Calculated properties

Au4AlSn in C2/m / r2SCAN / optical reflectivity R at 450 nm 68 % / optical reflectivity R at 550 nm 71 % / optical reflectivity R at 633 nm 72 % / optical reflectivity R at 650 nm 72 %
tetragonal BaZnCd3 in I4mm, #107 / LDA / E_f -0.25 eV atom⁻¹
orthorhombic ordered Cu2HgSi0.5Ge0.5S4 in Amm2, #38 / MS1 / hole effective mass mh* harmonically averaged over directions 0.335 mₑ
monoclinic SiCCl3F3 in C2/m, #12 / HSE06 / calculated bandgap 7.72 eV